1. SrAgScTe3 (C2/m): r²SCAN+rVV10 cell volume 711.1 Å³, number of atoms in the cell 24, volume per atom 29.63 Å³
2. As4 Ga2 Sr3 (C2/c, #15): r²SCAN+rVV10 cell volume 960.5 Å³, number of atoms in the cell 36
3. As2 La3 Te1 (C2/m, #12): DFT (r2SCAN) cell volume 748.1 Å³, number of formula units Z 4
4. In3 Ni12 Sn1 (P4/mmm, #123): r²SCAN+rVV10 cell volume 199.7 Å³, number of formula units Z 1, volume per atom 12.48 Å³
5. Br4 Cl1 I3 K8 (R-3m, #166): r²SCAN+rVV10 cell volume (hexagonal axes) 1796 Å³, number of formula units Z 3, volume per atom 37.41 Å³
6. ordered Hf0.5Zr0.5Se2 (P2_1/c, #14): PET-OMAD-S (machine-learned potential) cell volume 293.9 Å³, number of atoms in the cell 12, volume per atom 24.49 Å³
7. Mg2 Nb1 Rh2 (Cmmm, #65): DFT (r2SCAN) cell volume 175.2 Å³, number of formula units Z 2
8. Lu2 Mo1 N6 W1 (R3, #146): SevenNet-0 (machine-learned potential) cell volume (hexagonal axes) 376.4 Å³, number of atoms in the cell 30
9. Al3 Au1 (P6_3/mmc, #194): DFT-PBE cell volume 144.9 Å³, number of atoms in the cell 8
10. Nb1 Sn3 Te5 (P1, #1): r²SCAN+rVV10 cell volume 1127 Å³, number of atoms in the cell 36, volume per atom 31.31 Å³
11. zinc-blende MnTe: DFT (r2SCAN) cell volume 259.7 Å³, number of atoms in the cell 8
12. Cd6 Se7 Zn1 (R3m, #160): DFT-PBEsol cell volume (hexagonal axes, 42 atoms) 1146 Å³
13. VNbO4 (I-4m2): DFT-PBE cell volume 149.1 Å³, number of atoms in the cell 12, volume per atom 12.43 Å³
14. Ge1 S2 Se2 Sr2 (Ama2, #40): DFT (r2SCAN) cell volume 763.0 Å³, number of formula units Z 4
15. Bi2 C1 Ti2 (R-3m, #166): DFT (r2SCAN) cell volume (hexagonal axes, Z = 3) 308.2 Å³, volume per atom 20.55 Å³
16. Bi3 Sr5 (P6_3/mcm, #193): DFT (r2SCAN) cell volume 618.2 Å³, number of formula units Z 2, volume per atom 38.64 Å³